DFT results

Crystal  Space group  Functional  Remark  Calculated energy depth to which empty surface states extend into the bandgap [eV]  Calculated energy by which filled surface states extend into the bandgap [eV]  Calculated total extent of surface states into the band gap [eV]
Zn3Mo2O9  P21/m  a search for surface states (r²SCAN)  may differ on a face or cut of like energy  0.05  0.16  0.21